trigonal Cd$_{3}$Zn$_{3}$S$_{5}$Te (P3m1)
functional: SevenNet-0 (machine-learned potential)
volume of the unit cell (12 atoms): 293.0 Å³

cubic RbKCl$_{2}$ (Fm-3m)
functional: r2SCAN meta-GGA
unit cell volume: 458.8 Å³
number of formula units Z: 4

orthorhombic HgTaS$_{3}$ (Cmcm)
functional: r2SCAN meta-GGA
cell volume V (Z = 4): 410.6 Å³

La4RuZn3 (Fmmm)
functional: r2SCAN meta-GGA
volume of the unit cell (Z = 4): 808.7 Å³